Calculated properties

formula & space group & system & functional & remark & result & expt. \\
\hline
orthorhombic MnRhGe (231) surface & No. 46 & - & DFT (r2SCAN) & - & γ_surf 1.45 J/m2 & - \\
Mo(110)/single-layer ZrS3 & - & - & r2SCAN+rVV10 & the sheet didn't stay whole & rigid work of separation 5.545 J/m2; interface distance d 1.861 angstrom; WF of the contact 4.682 eV; vacuum level with the sheet relative to that without it 0.008 eV & - \\
quartz-structured GeO2(0001) with a Rh(001) overlayer & - & - & r2SCAN+rVV10 with HSE06 band edges & - & Schottky barrier height for electrons 0.53 eV & - \\
rhombohedral Y3MnFe8 & No. 160 & - & DFT (r2SCAN) & - & atomic volume 15.8 Å3/atom & - \\
monoclinic Na3PbF7 & No. 8 & - & DFT (r2SCAN) & - & lead electric field gradient (Vzz) 6.72 ×10²¹ V/m²; asymmetry parameter of the electric field gradient at Pb 0.45 & - \\
tetragonal ScRhGaAl4 & No. 123 & - & DFT (r2SCAN) & - & absorption cross section per unit volume of a small sphere in water from 400 to 700 nm 13 μm²/μm³; absorption cross section per unit volume of a small sphere in water from 700 to 1350 nm 6.4 μm²/μm³ & - \\
rhombohedral YBi2NiO6 & No. 146 & - & r2SCAN+U & - & B0 122 GPa & - \\
monoclinic GeTeS & No. 9 & - & r2SCAN+rVV10 & - & crystallographic density Dx 4.16 g/cm3; formation energy ΔEcp relative to the most competing phases 22 meV/atom; cohesive energy 3.41 eV per atom & GeTeS (α): density 5.1 g/cm³ \\
CaGeF & R-3m & - & r2SCAN with spin–orbit coupling & - & depth of the split-off band below the valence-band maximum 0.22 eV; hole-band spin splitting 0.00 meV; VB spin-splitting coefficient α 0.00 eV Å; spin splitting of the conduction band 0.00 meV; linear spin-splitting coefficient of the conduction band 0.00 eV Å & - \\
monoclinic ordered Hf1.5Ti0.5O & No. 12 & cell parameters taken from Hf3ZrO2 & hybrid DFT (HSE06) & - & theoretical energy band gap 0.00 eV & - \\
orthorhombic Ca2SnO4 & No. 55 & - & r2SCAN+rVV10 & - & largest longitudinal-mode acousto-optic figure of merit 0.60 10⁻¹⁵ s³/kg; Brillouin figure (n⁷p²/ρv)_max 11.8 10⁻⁹ m² s/kg; orientation-averaged dn/dp -0.16 10⁻³ per GPa; stress-optical constant C_max 3.19 per TPa & - \\
orthorhombic MgB & No. 69 & - & DFT (r2SCAN) & - & spectral width of the hyperbolic regime 1.03 eV; mean interband ε″ (800–2500 nm) 35 & - \\
Pm-3m HoMg(111) on P-3m1 HfS2(0001) & - & - & r2SCAN+rVV10 & - & closest atomic contact across the interface 2.62 angstrom; interfacial dipole -2.38 eV & - \\
tetragonal RhTiTaO6 & No. 102 & - & r2SCAN+U & - & atomic volume 11.0 Å3/atom & - \\
orthorhombic Li2Rh2H3 (110) surface & No. 65 & - & DFT (r2SCAN) & - & γ_surf 1.24 J/m2 & - \\
tetragonal Hf2MnFeIr2Al2 & No. 115 & point defect Co_{Ir} (site 1 of 2), 1 in every 8 substituted & DFT-PBEsol & - & mean density of states in a window of roughly ±0.4 eV centred on EF 0.690 states/eV per atom; spin polarization near the Fermi level -49.17 %; M_tot per cell 3.754 Bohr magnetons; maximum local spin moment 0.976 Bohr magnetons & - \\
monoclinic VNiPt3 & No. 15 & - & DFT (r2SCAN) & - & largest sphere-integrated spin magnetic moment 1.11 Bohr magnetons & - \\
rhombohedral Sc4IrZn2Al & No. 166 & - & DFT (r2SCAN) & - & theoretical energy band gap 0.00 eV & - \\
orthorhombic Ge2ON2 & No. 36 & T = 300 K & DFT (r2SCAN) & - & third-order anharmonic force in classically sampled thermal configurations as a percent of the harmonic force 13; percent of heat-carrying phonon scattering due to four-phonon processes 7; coherence contribution to lattice thermal conductivity in percent 0.00 & - \\
monoclinic AsP & No. 12 & point defect Se_{P}, at the chemical potential limit most favorable to the defect & r2SCAN+rVV10 with HSE06 band edges & - & defect formation energy ΔHD,q (q = -1, EF = EV) 0.85 eV & - \\
hexagonal Zr6AuAl2 & No. 189 & - & r2SCAN+rVV10 & - & net spin moment 0.00 μB per atom & - \\
polar orthorhombic hafnia-structured ZrO2(100) with a W(110) overlayer & - & - & r2SCAN+rVV10 with HSE06 band edges & - & Schottky barrier height for electrons 1.41 eV & - \\
tetragonal Ba2ScLiO4 & No. 123 & - & MACE-MPA-0 (machine-learned potential) & - & lowest q = 0 optical phonon frequency ν_opt (minus sign if imaginary) 62.76 cm^-1 & - \\
triclinic SrSn3O7 & No. 2 & - & DFT (r2SCAN) & - & elastic shear modulus 56 GPa; modulus of elasticity 149 GPa & - \\